r2SCAN gives CsLiMgH₄ in Cm a magnetic moment of 0.00 μB/atom.
r2SCAN gives Ti₆BeBi₂ in P-62m (remark: the magnetic order is undecided) a magnetic moment of 0.00 μB/atom.
r2SCAN gives Y4GaBi in C2/c a magnetic moment of 0.45 μB/atom.
r2SCAN gives Sc₃Ni₈Ag in R3m a magnetic moment of 0.04 μB/atom.
TASK gives copper(II) metavanadate in P-1 (+2% axial strain in the [001] direction) a magnetic moment of 0.11 μB/atom.
r2SCAN predicts that Li₂HgSnSe₄ in I-42m has a magnetic moment of 0.00 μB/atom.
r2SCAN predicts that vanadium dodecaberyllide in I4/mmm has a magnetic moment of 0.00 μB/atom.
r2SCAN+rVV10 predicts that KNpGeBr₆ in P-31c has a magnetic moment of 0.44 μB/atom.
r2SCAN gives Y₆Ni₂Te in Immm a magnetic moment of 0.00 μB/atom.
r2SCAN+rVV10 predicts that Y₇O₇Te₂Cl₂F in R3m has a magnetic moment of 0.00 μB/atom.
r2SCAN predicts that La₆ScIn in P4/mmm has a magnetic moment of 0.00 μB/atom.
PBEsol0 predicts that Mn3B7O13Br in F-43c (spins parallel) has a magnetic moment of 0.62 μB/atom.
r2SCAN gives CsMnC₃N₃ in Fm-3m (uniaxial strain ∥ [111]: -2.25%, transverse dimensions constant) a magnetic moment of 0.12 μB/atom.
r2SCAN gives Zr₂Au in I4/mmm a magnetic moment of 0.00 μB/atom.
r2SCAN predicts that Co₆SnO₈ in I4/mmm has a magnetic moment of 0.00 μB/atom.
WC predicts that KRhF₆ in R-3 (at 10 GPa) has a magnetic moment of 0.25 μB/atom.
r2SCAN+rVV10 gives InTe₃ in Cmcm a magnetic moment of 0.00 μB/atom.
r2SCAN+rVV10 predicts that CaGa₅ in P6/mmm has a magnetic moment of 0.00 μB/atom.
r2SCAN gives Mg₆Bi₃As in P-3m1 a magnetic moment of 0.00 μB/atom.
r2SCAN predicts that Ni₄Cu in I4/m has a magnetic moment of 0.52 μB/atom.
r2SCAN+rVV10 predicts that Al₂SnAs₂ in P2₁/c has a magnetic moment of 0.00 μB/atom.
r2SCAN gives CoRh₂Pt in I-4m2 a magnetic moment of 0.74 μB/atom.
r2SCAN gives La₆CoIr in R-3 a magnetic moment of 0.01 μB/atom.
r2SCAN gives EuBiV₂O₈ in I-4m2 a magnetic moment of 0.00 μB/atom.
r2SCAN+U predicts that Ba6Co7F26 in Cm has a magnetic moment of 0.08 μB/atom.
r2SCAN predicts that La₄ZnIn in C2/m has a magnetic moment of 0.41 μB/atom.
HSE06 gives GdTeSe₂O in P4/nmm (+3.6% shear, axes [100] and [001]) a magnetic moment of 1.40 μB/atom.
r2SCAN predicts that RbK3Os2O6 in P-3 has a magnetic moment of 0.00 μB/atom.
r2SCAN+U predicts that SrLaMnSnO₆ in P1 has a magnetic moment of 0.40 μB/atom.
LDA predicts that Sr₂MnO₃ in Immm (-1% axial strain in the [010] direction) has a magnetic moment of 0.56 μB/atom.
rVV10 predicts that a sheet of MnSeF in P3m1 (2 layers) has a magnetic moment of 1.33 μB/atom.
r2SCAN gives sodium hyperoxide in Pnnm a magnetic moment of 0.00 μB/atom.